Computed values

1. bismuth gold sulfide (BiAuS2) in Cm: r2SCAN+rVV10 6s orbital population per Bi atom (occupied states) 1.9, bismuth 6s band centre (filled states only, valence band top at zero) -10.29 eV, 6p orbital population per Bi atom (occupied states) 2.3, 5d orbital population per Au atom (occupied states) 9.5, gold 5d band centre (filled states only, valence band top at zero) -3.24 eV, 3p orbital population per S atom (occupied states) 4.6
2. YbGa4 in C2/m: DFT-r2SCAN 5d orbital population per Yb atom (occupied states) 1.7, occupied Yb 5d band center relative to the Fermi level -4.32 eV, 4f orbital population per Yb atom (occupied states) 13.8, occupied Yb 4f band center relative to the Fermi level -0.49 eV, 4s orbital population per Ga atom (occupied states) 0.9, occupied Ga 4s band center relative to the Fermi level -7.14 eV
3. MoPt3Zn2 intermetallic in P4/mmm: DFT-r2SCAN 4d orbital population per Mo atom (occupied states) 5.2, occupied Mo 4d band center relative to the Fermi level -3.03 eV, 5d orbital population per Pt atom (occupied states) 9.1, occupied Pt 5d band center relative to the Fermi level -3.86 eV, 3d orbital population per Zn atom (occupied states) 10, occupied Zn 3d band center relative to the Fermi level -7.53 eV
4. yttrium bismuth oxide (Y3BiO7) in Cmcm: DFT-r2SCAN 4d orbital population per Y atom (occupied states) 1.1, yttrium 4d band centre (filled states only, valence band top at zero) -2.43 eV, 6s orbital population per Bi atom (occupied states) 0.9, bismuth 6s band centre (filled states only, valence band top at zero) -9.05 eV, 6p orbital population per Bi atom (occupied states) 1.1, bismuth 6p band centre (filled states only, valence band top at zero) -4.48 eV
5. MgZr2Ru5Si2 in P4/mbm: DFT-r2SCAN 4d orbital population per Zr atom (occupied states) 2.8, occupied Zr 4d band center relative to the Fermi level -2.38 eV, 4d orbital population per Ru atom (occupied states) 7.6, occupied Ru 4d band center relative to the Fermi level -2.33 eV, 3p orbital population per Si atom (occupied states) 2.6, occupied Si 3p band center relative to the Fermi level -4.32 eV
6. Cs2Mg(SeO3)2 in R-3m: DFT-r2SCAN 5p orbital population per Cs atom (occupied states) 5.9, cesium 5p band centre (filled states only, valence band top at zero) -6.68 eV, 4p orbital population per Se atom (occupied states) 2.2, selenium 4p band centre (filled states only, valence band top at zero) -4.42 eV, 2p orbital population per O atom (occupied states) 5.0, oxygen 2p band centre (filled states only, valence band top at zero) -2.16 eV
7. AgIn4SbSe8 in R3m: r2SCAN+rVV10 4d orbital population per Ag atom (occupied states) 9.8, occupied Ag 4d band center relative to the Fermi level -3.60 eV, 5s orbital population per In atom (occupied states) 1.0, occupied In 5s band center relative to the Fermi level -6.38 eV, 5p orbital population per In atom (occupied states) 1.6, 5s orbital population per Sb atom (occupied states) 1.9
8. La4SiPSe2 in P2/m: r2SCAN+rVV10 5d orbital population per La atom (occupied states) 2.0, 4f orbital population per La atom (occupied states) 0.2, occupied La 4f band center relative to the Fermi level -2.10 eV, 3p orbital population per Si atom (occupied states) 3.0, occupied Si 3p band center relative to the Fermi level -1.26 eV, 3p orbital population per P atom (occupied states) 3.8